Calculated properties

Zn3CoN (P4/mmm) by PBEsol+DMFT → largest paramagnetic-state d-shell local moment at long times 0.410 Bohr magnetons, largest instantaneous d-shell moment m_inst 1.451 Bohr magnetons, effective mass enhancement 1.599
tetragonal sodium cobalt diphosphate by HSE06 → ion-clamped dielectric constant 2.41, optical index n 1.55, double refraction 0.087, optical reflectivity at photon energies below Eg 0.047, αe 11.8 Å³ per formula unit
K2GeF8 (C2/m, no. 12) by r2SCAN → V/N 15.5 Å³/atom
Ca3ScRh8 (R3m) by r2SCAN → Rh–Rh nearest-neighbor distance 2.59 Å, minimum Sc–Rh interatomic distance 3.02 Å, minimum Ca–Rh interatomic distance 3.05 Å
B2SeS2 (I4_1md, no. 109) by r2SCAN → maximum thickness-shear electromechanical coupling coefficient k² 0.4 %, maximum effective transverse piezoelectric coefficient e31,f 0.17 C/m², maximum piezoelectric energy-harvesting figure of merit (FOM) 0.46 GPa
C12H11Br4NO2 (P2_1, no. 4) by r2SCAN+rVV10 → computed band gap Eg 3.92 eV
LaYGaSn (Amm2, no. 38) by r2SCAN → per-atom electron population of the occupied La(5d) states 2.2, barycentre of the filled part of the La 5d band referenced to the Fermi energy -1.63 eV, per-atom electron population of the occupied La(4f) states 0.1, barycentre of the filled part of the La 4f band referenced to the Fermi energy -1.33 eV, per-atom electron population of the occupied Y(4d) states 1.9, barycentre of the filled part of the Y 4d band referenced to the Fermi energy -1.52 eV
GdCuO2 (R-3m, no. 166), temperature: 300 K by r2SCAN → intragrain lattice thermal conductivity along a for a grain size of 100 nm 7.3 W m-1 K-1, lattice thermal conductivity along the b axis within a single 100 nm grain 7.3 W m-1 K-1, lattice thermal conductivity κL of an individual 100 nm crystallite along the c axis 8.0 W m-1 K-1
Pt7Cu (Fm-3m, no. 225), under biaxial strain of +2% in the (001) plane by rMS-RPBEl → density of states N(E) averaged over approximately EF ± 0.2 eV 1.233 states/eV per atom
BiCrBr6 (C2, no. 5) by r2SCAN+U+rVV10 → convex hull distance ΔE_hull 20 meV/atom, ρ 4.93 g/cm3, formation energy with SOC -0.837 eV/atom
LaRuIn5 (P4/mmm, no. 123) by r2SCAN → absorptive part ε2 of the interband dielectric function averaged from 800 to 2500 nm 29
CuCr2PaO8 (I-4m2) by r2SCAN+U → total magnetic moment per atom 0.00 μB per atom
NaBaIrH6 (F-43m, no. 216) by r2SCAN (remark: signs depend on the cell's orientation) → electronic contribution to the electro-optic coefficient r41 2.03 pm/V
platinum monosilicide (PtSi) (Cmcm, no. 63) by r2SCAN → relative increase in electrical resistivity with temperature at 300 K 0.38 % per K, volume resistivity at 77 K 4.4 uOhm cm, resistivity of a 8 nm nanowire along the most favorable of the three axes at 300 K 36 uOhm cm, 300 K current-weighted mean free path of conduction electrons 9.3 nm, Drude lifetime τD at T = 300 K 10 fs, electronic thermal conductivity κe at 300 K estimated using the Wiedemann-Franz law 28 W m-1 K-1
YCu4In (F-43m, no. 216) by PBEsol → ΔEf -0.30 eV/atom
Nb3S4 (P6_3/m, no. 176), niobium-site titanium, on 1 of 12 sublattice sites by PBEsol → substitution energy E_sub -0.69 eV
Nb2NiSe2S4 (C2/m, no. 12), p-type conduction by HSE06 + spin-orbit coupling → S (900 K, doping 1e+18 cm⁻³) -6 uV/K, S (900 K, doping 1e+19 cm⁻³) -6 uV/K, S (900 K, doping 1e+20 cm⁻³) -6 uV/K
Ni9SiSb2 (P4/mmm, no. 123) by r2SCAN → V/N 11.8 Å³/atom
HfPd8 (I4/mmm, no. 139) by mBEEF → ΔEf -0.48 eV/atom
RuCo2NiSi2 (P3m1, no. 156) by r2SCAN (remark: doubtful) → ΔEf -0.33 eV/atom
Cu2UO2(PO4)2 (C2/m, no. 12), (001) slab, half a plane of Cu termination above O by r2SCAN → magnetic moment within the atomic spheres of the uppermost Cu atoms 0.62 Bohr magnetons
Fe5Co (C2/m, no. 12) by r2SCAN → V/N 11.6 Å³/atom
NdTeCl (P4/nmm, no. 129), p-type conduction by HSE06 → S (900 K, doping 1e+18 cm⁻³) 610 uV/K, S (900 K, doping 1e+19 cm⁻³) 440 uV/K, S (900 K, doping 1e+20 cm⁻³) 246 uV/K, S (900 K, doping 1e+21 cm⁻³) 94 uV/K
manganese disulphide (MnS2) (P6_3mc, no. 186), under biaxial strain of -3.6% in the (0001) plane by rev-vdW-DF2 → total magnetic moment per atom 0.86 μB per atom